Q: What does r2SCAN give for CoNi15Al4 (P4/mmm, #123)?
A: The energy above the convex hull is 5 meV atom⁻¹, the E_coh per atom is 4.78 eV/atom, the total DOS at the Fermi energy is 0.57 per eV per atom, the γ_band is 26.8 mJ/(mol K²) and the calculated density is 7.98 g/cm3.

Task: estimate the r2SCAN, harmonic, at constant volume result for C49 HfSi2 (Cmcm, #63).
Answer: C_v (r2SCAN, harmonic, T = 298 K) 65.7 J/(mol K)
Experimentally, it has a heat capacity of 66.53 J/(mol K) (298.15 K).

Q: What does PBEsol+DMFT give for TaMoS3Se (Pmc2_1, #26)?
A: The Sommerfeld coefficient γ is 5.988 mJ/(mol K²).

Task: estimate the r2SCAN+rVV10 result for CsAuSb2 (C2/m).
Answer: energy above the convex hull 26 meV atom⁻¹, E_coh per atom 2.92 eV/atom, total DOS at the Fermi energy 0.03 per eV per atom, γ_band 0.32 mJ/(mol K²), calculated density 6.51 g/cm3 and ΔE_f with SOC -0.365 eV/atom

Task: estimate the r2SCAN+rVV10 result for La4SnTe2Se (P2/m, #10).
Answer: energy above the convex hull 18 meV atom⁻¹, E_coh per atom 5.27 eV/atom, total DOS at the Fermi energy 0.45 per eV per atom, γ_band 8.48 mJ/(mol K²), calculated density 6.36 g/cm3 and ΔE_f with SOC -1.754 eV/atom

Task: estimate the r2SCAN result for VNi12Si3 (P4/mmm, #123).
Answer: energy above the convex hull 5 meV atom⁻¹, E_coh per atom 5.04 eV/atom, total DOS at the Fermi energy 0.30 per eV per atom, γ_band 11.4 mJ/(mol K²) and calculated density 8.29 g/cm3

Task: estimate the r2SCAN result for Mg3PdGa3Si2 (P-62m, #189).
Answer: energy above the convex hull 32 meV atom⁻¹, E_coh per atom 3.27 eV/atom, total DOS at the Fermi energy 0.17 per eV per atom, γ_band 3.60 mJ/(mol K²) and calculated density 4.81 g/cm3

Task: estimate the PBEsol+DMFT result for Ni6SnTe2 (I4mm, #107).
Answer: Sommerfeld coefficient γ 19.395 mJ/(mol K²)

Q: What does r2SCAN+rVV10 give for BiSbTe2S (R3m, #160)?
A: The S_vib(50 K) is 44.5 J/(mol K), the S_vib(100 K) is 103.5 J/(mol K), the S_vib(200 K) is 180.5 J/(mol K), the S_vib(298 K) is 228.5 J/(mol K), the S_vib(600 K) is 314.5 J/(mol K) and the S_vib(1000 K) is 378.0 J/(mol K).

Q: What does r2SCAN give for Sr2PdPtZn (Imm2, #44)?
A: The energy above the convex hull is 0.0 meV atom⁻¹, the E_coh per atom is 3.70 eV/atom, the total DOS at the Fermi energy is 0.45 per eV per atom, the γ_band is 5.25 mJ/(mol K²), the calculated density is 7.61 g/cm3 and the ΔE_f with SOC is -0.710 eV/atom.

Q: What does PBEsol+DMFT give for the (10-10) Y3NiIn5 surface (P-62m, #189) (t_film = 6.4 Å)?
A: The Sommerfeld coefficient γ is 25.497 mJ/(mol K²).

Task: estimate the r2SCAN+U, quasi-harmonic to first order, at constant pressure, with the electrons' part, if any result for Mg2Pd3Ti2O12 (P-1, #2).
Answer: constant-pressure heat capacity C_p at 300 K calculated with r2SCAN+U 346 J/(mol K)

Q: What does r2SCAN give for iron-cobalt-boron amorphous alloy (82 at.% Fe, 8 at.% Co and 10 at.% B) (remark: a learned potential made the glass)?
A: The S_vib(300 K) is 3.27 k_B per atom and the E_ZPE is 42.6 meV atom⁻¹.

Task: estimate the r2SCAN result for Ni8SbP2 (C2/m, #12).
Answer: energy above the convex hull 32 meV atom⁻¹, E_coh per atom 4.56 eV/atom, total DOS at the Fermi energy 0.45 per eV per atom, γ_band 11.8 mJ/(mol K²), calculated density 8.35 g/cm3 and ΔE_f with SOC -0.331 eV/atom

Q: What does r2SCAN give for Y2NiSb (Amm2, #38)?
A: The energy above the convex hull is 89 meV atom⁻¹, the E_coh per atom is 4.66 eV/atom, the total DOS at the Fermi energy is 0.54 per eV per atom, the γ_band is 5.12 mJ/(mol K²), the calculated density is 6.22 g/cm3 and the ΔE_f with SOC is -0.798 eV/atom.

Q: What does r2SCAN+rVV10 give for Ca3SbP (Pmmn, #59)?
A: The heat capacity at 50 K and constant volume is 38.5 J/(mol K), the heat capacity at 100 K and constant volume is 80.5 J/(mol K), the heat capacity at 200 K and constant volume is 110.0 J/(mol K), the heat capacity at 298 K and constant volume is 117.5 J/(mol K), the heat capacity at 600 K and constant volume is 123.0 J/(mol K) and the heat capacity at 1000 K and constant volume is 124.0 J/(mol K).

Q: What does r2SCAN give for RhPdPtSb (P4/nmm, #129)?
A: The energy above the convex hull is 84 meV atom⁻¹, the E_coh per atom is 4.70 eV/atom, the total DOS at the Fermi energy is 0.36 per eV per atom, the γ_band is 3.36 mJ/(mol K²), the calculated density is 13.71 g/cm3 and the ΔE_f with SOC is -0.240 eV/atom.

Task: estimate the PBEsol+DMFT result for the (11-20) TiAuAl surface (P6_3/mmc, #194) (t_film = 4.4 Å).
Answer: Sommerfeld coefficient γ 13.068 mJ/(mol K²)

Q: What does r2SCAN give for SrCaPtAu (Amm2)?
A: The energy above the convex hull is 20 meV atom⁻¹, the E_coh per atom is 4.12 eV/atom, the total DOS at the Fermi energy is 0.37 per eV per atom, the γ_band is 3.48 mJ/(mol K²), the calculated density is 8.34 g/cm3 and the ΔE_f with SOC is -0.846 eV/atom.

Q: What does r2SCAN, harmonic give for CdBe2Se3 (Fdd2, #43)?
A: The ratio of upper to lower edge energy of the lowest-energy phonon gap with the r2SCAN meta-GGA (taken as 1 if gapless) is 1.63, the zero-point energy (r2SCAN) is 45.2 meV atom⁻¹ and the entropy of lattice vibrations at 298 K at the r2SCAN level is 172.2 J/(mol K).

Task: estimate the r2SCAN+rVV10 result for a-Ba15.4B12.6Si12.6O59.4 (remark: a learned potential made the glass).
Answer: S_vib(300 K) 2.42 k_B per atom and E_ZPE 91.2 meV atom⁻¹

Q: What does a learned potential, harmonic, at constant volume, without any electrons' part, on a structure that the potential relaxed and DFT didn't give for NaGdTi2O6 (Pmn2_1, #31)?
A: The MLIP harmonic C_V(298 K) is 193 J/(mol K).

Task: estimate the r2SCAN result for Gd(OH)2Cl (P2_1/m, #11).
Answer: heat capacity at 50 K and constant volume 19.8 J/(mol K), heat capacity at 100 K and constant volume 47.4 J/(mol K), heat capacity at 200 K and constant volume 82.2 J/(mol K), heat capacity at 298 K and constant volume 101.4 J/(mol K), heat capacity at 600 K and constant volume 123.0 J/(mol K) and heat capacity at 1000 K and constant volume 131.4 J/(mol K)

Q: What does r2SCAN give for URuGa (P-62m, #189)?
A: The energy above the convex hull is 0.0 meV atom⁻¹, the E_coh per atom is 5.32 eV/atom, the total DOS at the Fermi energy is 0.94 per eV per atom, the γ_band is 6.69 mJ/(mol K²), the calculated density is 12.36 g/cm3 and the ΔE_f with SOC is -0.491 eV/atom.
When it is measured, the Sommerfeld coefficient is 51.9 mJ/(mol K²) (Fe2P type).

Q: What does PBEsol+DMFT give for Pt2Co5Cu (Cmmm, #65)?
A: The Sommerfeld coefficient γ is 102.56 mJ/(mol K²).

Q: What does r2SCAN+rVV10 give for Rb2YBiSe4 (P2/m)?
A: The S_vib(50 K) is 57.6 J/(mol K), the S_vib(100 K) is 149.6 J/(mol K), the S_vib(200 K) is 272.0 J/(mol K), the S_vib(298 K) is 348.8 J/(mol K), the S_vib(600 K) is 486.4 J/(mol K) and the S_vib(1000 K) is 588.0 J/(mol K).

Task: estimate the r2SCAN result for AgPtSbO6 (P-31c, #163).
Answer: energy above the convex hull 93 meV atom⁻¹, E_coh per atom 3.88 eV/atom, total DOS at the Fermi energy 0.30 per eV per atom, γ_band 6.30 mJ/(mol K²), calculated density 7.94 g/cm3 and ΔE_f with SOC -0.767 eV/atom

Q: What does r2SCAN+U+rVV10 give for K2Mn3Cl8 (C2/m, #12)?
A: The heat capacity at 50 K and constant volume is 110 J/(mol K), the heat capacity at 100 K and constant volume is 221 J/(mol K), the heat capacity at 200 K and constant volume is 290 J/(mol K), the heat capacity at 298 K and constant volume is 308 J/(mol K), the heat capacity at 600 K and constant volume is 320 J/(mol K) and the heat capacity at 1000 K and constant volume is 322 J/(mol K).

Task: estimate the r2SCAN result for HfMnCo (Imma).
Answer: energy above the convex hull 20 meV atom⁻¹, E_coh per atom 5.06 eV/atom, total DOS at the Fermi energy 0.66 per eV per atom, γ_band 4.62 mJ/(mol K²), calculated density 11 g/cm3 and ΔE_f with SOC -0.295 eV/atom

Q: What does r2SCAN give for MnGaCr4S8 (F-43m)?
A: The energy above the convex hull is 13 meV atom⁻¹, the E_coh per atom is 4.14 eV/atom, the total DOS at the Fermi energy is 0.34 per eV per atom, the γ_band is 11.2 mJ/(mol K²) and the calculated density is 3.84 g/cm3.

Q: What does PET-OMAD-S (machine-learned potential) give for InAl3N3P (Pm)?
A: The min. optical phonon freq. at Γ (imag. as negative) is 111.7 cm⁻¹, the α_V/3 (300 K) is 4.450 ppm/K, the mean Gruneisen parameter ⟨γ⟩ (300 K) is 0.827, the C_p at 300 K is 145.44 J/(mol K) and the S_298.15 is 130.48 J/(mol K).

Task: estimate the PBEsol+DMFT result for CsCl-type CoHf (remark: not the ground state).
Answer: Sommerfeld coefficient γ 8.920 mJ/(mol K²)